Calculated properties

r2SCAN+rVV10 run on monoclinic LaInGeS₄ (P2₁) finished: mean Bader basin volume (La) = 21.1 Å³, mean Bader basin volume (In) = 29.3 Å³, mean Bader basin volume (Ge) = 12.4 Å³, mean Bader basin volume (S) = 29.7 Å³
DFT (PBEsol) run on Ta2V3Al (P63/mmc) finished: bulk modulus = 195 GPa
hybrid DFT (HSE06) run on monoclinic Lu₂Ti₂O₇ (C2/m) finished: lowest optical phonon at the zone centre (negative if imaginary) = 103.8 cm⁻¹
r2SCAN+rVV10 run on chalcopyrite CuBTe₂, (102) face finished: surface energy = 0.6 J/m2
DFT (r2SCAN) run on monoclinic NaCd₂InSe₃S (Cm), using the NaCd₂GaSe₃S cell parameters finished: lowest optical phonon at the zone centre (negative if imaginary) = 41.57 cm⁻¹, mean electronic relative permittivity = 5.464, long-wavelength refractive index (mean over directions) = 2.337
hybrid DFT (HSE06) run on triclinic Li₄Fe₂SiO₇ (P1̄) finished: theoretical band gap = 3.4 eV
DFT (r2SCAN) run on rhombohedral CaSc₂Pd₄Zn (R3̄m) finished: reflectance (450 nm) = 39 %, reflectance (550 nm) = 43 %, reflectance (633 nm) = 44 %, reflectance (650 nm) = 48 %
DFT (r2SCAN) run on Cd4Hg2S5Se (P3m1), Bi substituting for Hg (next to 1 S and 3 Se), 1 in 6 (remark: doubtful: the moment doesn't fit the electron count, so bands are partly filled on this k-mesh) finished: net spin moment of the cell = 0.806 μB, largest spin moment on one atom = 0.047 μB
r2SCAN with HSE06 band edges run on tetragonal Ga₂GeSe (I4̄2d), Ga vacancy (VGa), optimal growth conditions for forming the defect finished: formation energy with Fermi level at valence band top (charge +3) = 2.94 eV, formation energy with Fermi level at valence band top (charge +2) = 2.47 eV, formation energy with Fermi level at valence band top (charge +1) = 1.99 eV, formation energy with Fermi level at valence band top (charge -1) = 2.54 eV, formation energy with Fermi level at valence band top (charge -2) = 3.62 eV, formation energy with Fermi level at valence band top (charge -3) = 4.92 eV
r2SCAN+U run on rhombohedral Rb₂Ni₃InF₁₂ (R3̄m) finished: nearest neighbours (Ni–F) = 1.91 Å, nearest neighbours (In–F) = 2.08 Å, nearest neighbours (Rb–F) = 3.11 Å
HSE06+SOC run on CoAuSe2 (R-3m) finished: undoped Seebeck coefficient with scattering by density of states (300 K) = 517 μV/K, undoped Seebeck coefficient with scattering by density of states (600 K) = 270 μV/K, undoped Seebeck coefficient with scattering by density of states (900 K) = 187 μV/K
r2SCAN+rVV10 run on glassy hafnium zirconium tantalum aluminum oxide (Zr/(Hf+Zr+Ta+Al) = 0.24, Ta/(Hf+Zr+Ta+Al) = 0.15, Al/(Hf+Zr+Ta+Al) = 0.09) (remark: a learned potential made the glass) finished: harmonic heat capacity (500 K) = 0.380 J/(g K), harmonic heat capacity (600 K) = 0.393 J/(g K)
HSEsol run on SrNiSn3 (Fmm2) finished: density of states within about 0.4 eV of the Fermi level = 0.287 states/eV per atom
DFT (r2SCAN) run on Mg4MnTa3N8 (R-3m) finished: interband ε2 (0.5 eV) = 10, interband ε2 (0.75 eV) = 5.2, interband ε2 (1 eV) = 3.4, interband ε2 (1.25 eV) = 1.2, interband ε2 (1.5 eV) = 1.3, interband ε2 (2 eV) = 2.2
DFT (PBEsol) run on L11 PtCu, Al-on-Cu substitution (AlCu), site fraction 1/16 finished: substitution energy = -1.8 eV
r2SCAN+rVV10 with HSE06 band edges run on cubic SiAs₄Se₈ (F4̄3m), As vacancy (VAs), optimal growth conditions for forming the defect (remark: further charges may be stable) finished: formation energy with Fermi level at valence band top (charge +1) = 0.91 eV, formation energy with Fermi level at valence band top (charge -1) = 1.42 eV, formation energy with Fermi level at valence band top (charge -2) = 1.87 eV, formation energy with Fermi level at valence band top (charge -3) = 2.39 eV